DFT-r2SCAN run on YPdAl (P21/m) finished: nearest neighbours (Pd–Al) = 2.58 Å, nearest neighbours (Y–Pd) = 2.78 Å
DFT-r2SCAN run on KBa2P5O15 (Pc) finished: nearest neighbours (P–O) = 1.48 Å, nearest neighbours (Ba–O) = 2.64 Å, nearest neighbours (K–O) = 2.71 Å
DFT-r2SCAN run on InIrY4 (F-43m, No. 216) finished: nearest neighbours (Y–Ir) = 2.81 Å, nearest neighbours (In–In) = 3.21 Å, nearest neighbours (Y–In) = 3.25 Å
r2SCAN+U run on UK2I4Br2 (C2/m, No. 12) finished: nearest neighbours (U–Br) = 2.77 Å, nearest neighbours (U–I) = 3.03 Å, nearest neighbours (K–Br) = 3.33 Å
DFT-r2SCAN run on Ga2AgCa8 (C2/m, No. 12) finished: nearest neighbours (Ca–Ga) = 3.05 Å, nearest neighbours (Ca–Ag) = 3.18 Å
DFT-r2SCAN run on Rh2ScGe (Cmcm, No. 63) finished: nearest neighbours (Rh–Ge) = 2.51 Å, nearest neighbours (Sc–Rh) = 2.77 Å
DFT-r2SCAN run on Na4CeIn3S8 (R-3m) finished: nearest neighbours (In–S) = 2.67 Å, nearest neighbours (Na–S) = 2.80 Å, nearest neighbours (Ce–S) = 2.81 Å
DFT-r2SCAN run on InZn6La2 (P-3m1, No. 164) finished: nearest neighbours (Zn–Zn) = 2.58 Å, nearest neighbours (Zn–In) = 2.83 Å, nearest neighbours (La–Zn) = 3.20 Å
r2SCAN+rVV10 run on PaTm2Tl2S6 (C2/m, No. 12) finished: nearest neighbours (Tm–S) = 2.70 Å, nearest neighbours (Pa–S) = 2.73 Å, nearest neighbours (Tl–S) = 3.21 Å
r2SCAN+U+rVV10 run on Mn2AgK3Br9 (P-3m1, No. 164) finished: nearest neighbours (Mn–Br) = 2.58 Å, nearest neighbours (Ag–Br) = 2.71 Å, nearest neighbours (K–Br) = 3.70 Å
DFT-r2SCAN run on Cu3Ag5 (P4mm) finished: nearest neighbours (Cu–Cu) = 2.46 Å, nearest neighbours (Cu–Ag) = 2.69 Å, nearest neighbours (Ag–Ag) = 2.86 Å
DFT-r2SCAN run on Cr4AlZnS8 (F-43m, No. 216) finished: nearest neighbours (Al–S) = 2.29 Å, nearest neighbours (Zn–S) = 2.33 Å, nearest neighbours (Cr–S) = 2.40 Å
DFT-r2SCAN run on Sn4AgCu (C2/c, No. 15) finished: nearest neighbours (Cu–Cu) = 2.62 Å, nearest neighbours (Cu–Sn) = 2.78 Å, nearest neighbours (Ag–Sn) = 2.84 Å
DFT-r2SCAN run on La2FeZnN (P4/mmm) finished: nearest neighbours (Fe–N) = 1.84 Å, nearest neighbours (La–N) = 2.66 Å, nearest neighbours (La–Zn) = 3.23 Å
DFT-r2SCAN run on Sc2RhAu6 (C2/m) finished: nearest neighbours (Sc–Rh) = 2.71 Å, nearest neighbours (Au–Au) = 2.78 Å, nearest neighbours (Sc–Au) = 2.83 Å
DFT-r2SCAN run on Pb3CuGe5O14 (C2/c) finished: nearest neighbours (Ge–O) = 1.72 Å, nearest neighbours (Cu–O) = 1.92 Å, nearest neighbours (Pb–O) = 2.27 Å
DFT-r2SCAN run on Pd8Au2Al (C2/m) finished: nearest neighbours (Pd–Al) = 2.69 Å, nearest neighbours (Pd–Pd) = 2.69 Å, nearest neighbours (Pd–Au) = 2.77 Å
DFT-r2SCAN run on ZnYCa2 (P4mm, No. 99) finished: nearest neighbours (Y–Zn) = 3.02 Å, nearest neighbours (Ca–Zn) = 3.21 Å, nearest neighbours (Ca–Ca) = 3.66 Å
r2SCAN+rVV10 run on Hg4Te3Se (Pmn21, No. 31) finished: nearest neighbours (Hg–Se) = 2.67 Å, nearest neighbours (Hg–Te) = 2.81 Å
DFT-r2SCAN run on Sn2Ba8P (C2/m, No. 12) finished: nearest neighbours (Ba–P) = 3.32 Å, nearest neighbours (Ba–Sn) = 3.56 Å
DFT-r2SCAN run on Zr2Mg2BaO7 (I4/mmm, No. 139) finished: nearest neighbours (Zr–O) = 2.08 Å, nearest neighbours (Mg–O) = 2.11 Å, nearest neighbours (Ba–O) = 2.96 Å
DFT-r2SCAN run on Pd3Mg (I4/mmm, No. 139) finished: nearest neighbours (Mg–Pd) = 2.77 Å, nearest neighbours (Pd–Pd) = 2.77 Å
DFT-r2SCAN run on Ti2Hf4C3Sb3 (C2/c, No. 15) finished: nearest neighbours (Ti–C) = 2.21 Å, nearest neighbours (Hf–C) = 2.27 Å, nearest neighbours (Ti–Sb) = 2.94 Å
r2SCAN+rVV10 run on K2Cs2SI2 (I4/mmm, No. 139) finished: nearest neighbours (K–S) = 2.93 Å, nearest neighbours (Cs–S) = 3.25 Å, nearest neighbours (K–I) = 3.91 Å